Computed values

At the r2SCAN+U level, zircon-type PrCrO4 shows a field gradient Vzz (Cr) of 6.22 ×10²¹ V/m², a field gradient's asymmetry (Cr) of 0.00, a quadrupole coupling size (Cr) of 22.6 MHz, a highest NQR line (Cr) of 11.3 MHz, a field gradient Vzz (O) of -5.13 ×10²¹ V/m² and a field gradient's asymmetry (O) of 0.71.